Simulation summary

Compound	Symmetry	Method	Result
La2YIr	Pnma	DFT (r2SCAN)	E_form -0.53 eV atom⁻¹
Ni1 Zn1	C2/m, no. 12	DFT (r2SCAN)	lightness in the CIE L*a*b* color space 76; a* value 2; CIELAB b* (+ yellow, − blue) 5; metric chroma C*ab 6